{"compound": "CsLiHgTe₂", "space_group": "No. 119", "system": "Teᵢ", "method": "r2SCAN+rVV10 with HSE06 band edges", "no. of unpaired electrons for defect charge +2": 0.00, "no. of unpaired electrons for defect charge +1": 1, "no. of unpaired electrons for defect charge 0": 0.00}
{"compound": "ZnGa₂S₄ (zinc gallium sulfide)", "space_group": "No. 111", "system": "Eu_{Zn}", "method": "r2SCAN with HSE06 band edges", "no. of unpaired electrons for defect charge +1": 6, "no. of unpaired electrons for defect charge 0": 7}
{"compound": "Na₂Ba₂UO₂S₄", "space_group": "No. 2", "system": "F_{O}", "method": "r2SCAN with HSE06 band edges", "no. of unpaired electrons for defect charge +1": 0.00, "no. of unpaired electrons for defect charge 0": 1}
{"compound": "ordered Ba₀.₅Ca₀.₅O", "space_group": "No. 62", "system": "La_{Ca}", "method": "r2SCAN with HSE06 band edges", "remark": "further charges may be stable", "no. of unpaired electrons for defect charge +1": 0.00, "no. of unpaired electrons for defect charge 0": 1}
{"compound": "AgMgAsO₄", "space_group": "No. 82", "system": "F_{O}", "method": "r2SCAN with HSE06 band edges", "no. of unpaired electrons for defect charge +1": 0.00, "no. of unpaired electrons for defect charge 0": 1, "no. of unpaired electrons for defect charge -1": 0.00}
{"compound": "MoTeO6", "space_group": "R-3", "system": "Mo on Te's site", "method": "r2SCAN with HSE06 band edges", "no. of unpaired electrons for defect charge +3": 1, "no. of unpaired electrons for defect charge +2": 0.00, "no. of unpaired electrons for defect charge 0": 0.00}
{"compound": "C8H20Cl4N2Pb", "space_group": "P21/c", "system": "H vacancy, site 4e at 0.48 0.71 0.28", "method": "r2SCAN+rVV10 with HSE06 band edges", "remark": "further charges may be stable; By its imaginary polar vibration the perfect crystal would distort at 0 K, and these numbers are for the undistorted form", "no. of unpaired electrons for defect charge +1": 0.00, "no. of unpaired electrons for defect charge 0": 1, "no. of unpaired electrons for defect charge -1": 0.00}
{"compound": "Cs₂Ni₃S₄", "space_group": "No. 194", "system": "Hᵢ", "method": "r2SCAN+rVV10 with HSE06 band edges", "no. of unpaired electrons for defect charge +1": 0.00, "no. of unpaired electrons for defect charge 0": 1, "no. of unpaired electrons for defect charge -1": 2}
{"compound": "KBH₄ (potassium tetrahydridoborate)", "space_group": "No. 137", "system": "Ba_{K}", "method": "r2SCAN with HSE06 band edges", "no. of unpaired electrons for defect charge +1": 0.00, "no. of unpaired electrons for defect charge 0": 1}
{"compound": "Zn2Si2SbAs3", "space_group": "C2", "system": "Si on Zn's site", "method": "r2SCAN with HSE06 band edges", "remark": "further charges may be stable", "no. of unpaired electrons for defect charge +2": 0.00, "no. of unpaired electrons for defect charge +1": 1, "no. of unpaired electrons for defect charge 0": 0.00}
{"compound": "Ba₃S₄I₂", "space_group": "No. 15", "system": "Se_{I}", "method": "r2SCAN+rVV10 with HSE06 band edges", "no. of unpaired electrons for defect charge +1": 0.00, "no. of unpaired electrons for defect charge 0": 1, "no. of unpaired electrons for defect charge -1": 0.00}
{"compound": "Cu₂CdGeSeS₃", "space_group": "No. 8", "system": "Fe_{Cu}", "method": "r2SCAN with HSE06 band edges", "remark": "further charges may be stable", "no. of unpaired electrons for defect charge +1": 4, "no. of unpaired electrons for defect charge 0": 3}
{"compound": "Rb₂Cu₂TiS₄", "space_group": "No. 132", "system": "Co_{Cu}", "method": "r2SCAN with HSE06 band edges", "remark": "further charges may be stable", "no. of unpaired electrons for defect charge +1": 3, "no. of unpaired electrons for defect charge 0": 2, "no. of unpaired electrons for defect charge -1": 1}
{"compound": "NaLaGa4S8", "space_group": "Fddd", "system": "La on Na's site", "method": "r2SCAN with HSE06 band edges", "remark": "further charges may be stable", "no. of unpaired electrons for defect charge +2": 0.00, "no. of unpaired electrons for defect charge +1": 1}
{"compound": "In(NO3)3", "space_group": "Cc", "system": "Mg on In's site", "method": "r2SCAN with HSE06 band edges", "remark": "further charges may be stable", "no. of unpaired electrons for defect charge 0": 1, "no. of unpaired electrons for defect charge -1": 0.00}
{"compound": "ordered Hf₀.₇₅Zr₀.₂₅O₂", "space_group": "No. 2", "system": "Zrᵢ", "method": "r2SCAN with HSE06 band edges", "remark": "further charges may be stable", "no. of unpaired electrons for defect charge +4": 0.00, "no. of unpaired electrons for defect charge +3": 1, "no. of unpaired electrons for defect charge +2": 0.00, "no. of unpaired electrons for defect charge +1": 1, "no. of unpaired electrons for defect charge 0": 0.00, "no. of unpaired electrons for defect charge -2": 0.00}